Within DFT-r2SCAN, orthorhombic YSc$_{6}$GaN$_{8}$ (Cmmm) is found to have an atomic volume of 11.6 Å³ per atom.